First-principles data

r2SCAN meta-GGA predicts that magnesium molybdate [Cmcm] (at a temperature of 300 K) has a cubic forces at classical thermal displacements percent of harmonic of 14, a four phonon percent of heat carrying phonons scattering of 6 and a tunnelling percent of conductivity of 4.
r2SCAN meta-GGA gives MoCr₃B₄ [Imm2] an elastic constant (C44) of 233 GPa, an elastic constant (C55) of 229 GPa and an elastic constant (C66) of 275 GPa.
GGA-PBEsol gives Pb5SnS4Se2 [P-3m1] a lowest optical phonon at the zone centre (negative if imaginary) of 24.57 cm⁻¹.
r2SCAN meta-GGA gives Gd₃IrGa₂AlGe₂ [Amm2] a mean Bader basin volume (Gd) of 17.8 Å³, a mean Bader basin volume (Ir) of 28.5 Å³, a mean Bader basin volume (Ga) of 17.6 Å³, a mean Bader basin volume (Al) of 9.8 Å³ and a mean Bader basin volume (Ge) of 26.7 Å³.
r2SCAN meta-GGA predicts that CsCr₅S₈ [C2/m] has an isochoric specific heat at 298 K of 0.477 J/(g K).
a hydrogen-like model (on r²SCAN+rVV10's band mass) gives a Zn interstitial defect in Cd₃TeS₂ [Fdd2] (remark: a hydrogen-like estimate) a defect's deepest level by DD-RSH-CAM, from the nearer band edge of 0.08 eV.
HSE06 with independent particles gives K2PdF5 [P4/mmm] a Abbe number on HSE06's bands of 2.4, an electronic permittivity by independent particles on HSE06's bands of 2.74 and an absorption coefficient at 193 nm on HSE06's bands of 35.45 per μm.
r²SCAN+U+rVV10 gives LiTl₃Co₂Cl₈ [P3̄m1] a nearest neighbours (Co–Cl) of 2.23 Å, a nearest neighbours (Li–Cl) of 2.53 Å and a nearest neighbours (Tl–Cl) of 2.96 Å.
r²SCAN+U+rVV10 gives RbPbMnCl₅ [C2/c] a hole mass (along c) of 0.85 m_e, a hole mass (normal to the bc plane) of 6.3 m_e and a hole mass (along b) of 12 m_e.
r²SCAN shifted to the HSE06 gap gives RbTl2ReF8 [P2/m] a refractive index at long wavelengths of 1.65, an electronic permittivity of 2.73, a refractive index at 589 nm of 1.72, a birefringence at long wavelengths of 0.105, a birefringence at 589 nm of 0.213 and an onset of direct absorption at 1 per μm of 2.41 eV.
GGA-PBEsol predicts that W2VSi2Ge [Cmmm] has a lowest optical phonon at the zone centre (negative if imaginary) of -123.3 cm⁻¹.
GGA-PBEsol predicts that TiW2Sn [Ama2] has a lowest optical phonon at the zone centre (negative if imaginary) of 81.53 cm⁻¹.
r2SCAN meta-GGA predicts that the 193Ir Mössbauer parameters of Ca₂MnIr₄Ga₃ [P4̄m2] has a mean isomer shift against Ir metal of 0.57 mm/s.
r2SCAN meta-GGA predicts that Cs4Cu3Ag [Pmm2] (+1% biaxial strain in the (001) plane) (remark: without LO-TO splitting) has a highest zone-center phonon of 206 cm-1.
a dielectric-dependent hybrid + spin-orbit coupling predicts that the interface of PbSnO₃ with SrZr₀.₇₅Hf₀.₂₅O₃ (substrate: SrHf₀.₇₅Ti₀.₂₅O₃(001)) (remark: this method failed a lab check: barrier for electrons) has an electron barrier from the first layer into the second of 1.911 eV.
r2SCAN meta-GGA gives Ir2ZrAl [P4/mmm] a shear modulus of 100 GPa, a Young's modulus of 262 GPa, a Poisson ratio of 0.31, a density of 13.4 g/cm³, a hydrostatic bulk modulus of 226 GPa and a universal anisotropy index of 0.20.